Computed values

[r2SCAN+rVV10] K4NdAc3S8 (R-3m): valence-band separation Ev1 − Ev2 = 0.00 eV